Calculated properties

r2SCAN with HSE06 band edges gives the GaAs (001)–VN interface (remark: this method failed a lab check: a barrier's change between two contacts on one III–V crystal; this method failed a lab check: a barrier's change between two nitrides or other such compounds on Si or Ge) an electron barrier of 0.84 eV and a hole barrier of 0.38 eV.

r2SCAN+rVV10 with HSE06 band edges predicts that Sb (0001) deposited on KCl (110) has an electron barrier of 3.64 eV.

r2SCAN+rVV10 with HSE06 band edges gives Pnma NiSi(011) on C2/m HgCdO2(100) (remark: this method failed a lab check: a barrier's change between two metals on one substrate) an electron barrier of 0.154 eV and a hole barrier of 1.70 eV.

r2SCAN with HSE06 band edges gives ScZn12 on 4H-SiC(000-1) (remark: this method failed its lab check) an electron barrier of 1.86 eV and a hole barrier of 1.28 eV.